## cubic MgInGa4O8 in F-43m
r²SCAN results
volume of the conventional unit cell (56 atoms): 627.7 Å³
volume per atom: 11.21 Å³

## BaSr2Sc4O9 in R-3m
PBEsol results
unit-cell volume (hexagonal axes, 48 atoms): 665.0 Å³
volume per atom: 13.85 Å³